Simulation summary

| Formula | Space group | System | Theory | Remark | Result |
|---|---|---|---|---|---|
| monoclinic Cs2CoAt4 | P2_1/m | - | r2SCAN+rVV10 | - | mean atomic volume 48 Å³/atom |
| orthorhombic Ag2Al | Pnma | - | DFT (r2SCAN) | - | ρλ figure of merit along the worst transport axis 11.2 ×10⁻¹⁶ Ω m² |
| hexagonal Sm3AgSiS7 | P6_3 | - | r2SCAN shifted to the HSE06 gap | - | RI at 589 nm (polarization ⊥ c) 2.74; refractive index along the c axis at 589 nm 2.69 |
| rhombohedral Zn3In2Te6 | R3 | holes | r2SCAN + spin-orbit coupling | The undoped crystal's own electrons and holes change the coefficient by 10 μV/K or more up to 10¹⁸ per cm³ at 900 K, and the second set's often at heavier doping and lower temperature too. Those values hang on the gap, and on giving electrons and holes the same relaxation time. r2SCAN usually makes a gap too narrow. HSE06 gives these bands a gap of 1.25 eV | peak τ-scaled power factor σS²/τ at 300 K 5.6 ×10¹⁰ W/(m K² s); peak τ-scaled power factor σS²/τ at 600 K 15 ×10¹⁰ W/(m K² s); peak τ-scaled power factor σS²/τ at 900 K 25 ×10¹⁰ W/(m K² s) |
| Yb(OH)2Cl | P21/m | at 300 K | r2SCAN+rVV10 | - | lattice component of thermal conductivity (κl) 5.0 W m-1 K-1; isotopically pure lattice thermal conductivity 5.1 W m-1 K-1; κph with boundary scattering for 100 nm grains 3.6 W m-1 K-1; thermal diffusivity due to phonons 2.1 mm²/s; CV 2.43 MJ/(m³ K); heat-capacity-weighted phonon–phonon linewidth in per cent of frequency 5.6 |
| tetragonal BaCoAl6 | P4/mmm | - | DFT (r2SCAN) | - | reflectance at 450 nm 56 %; reflectance at 550 nm 53 %; reflectance at 633 nm 52 %; reflectance at 650 nm 51 % |
| hexagonal Y6TiBi2 | P-62m | - | r2SCAN+rVV10 | - | 4d orbital population per Y atom (occupied states) 2.0; centre of gravity of the occupied Y 4d states with respect to the Fermi energy -1.30 eV; 3d orbital population per Ti atom (occupied states) 2.9; centre of gravity of the occupied Ti 3d states with respect to the Fermi energy -0.73 eV; 6s orbital population per Bi atom (occupied states) 1.6; centre of gravity of the occupied Bi 6s states with respect to the Fermi energy -11.24 eV |
| zinc-blende manganese selenide | F-43m | - | r2SCAN and HSE06 | - | largest ωLO among the polar modes 259 cm^-1 |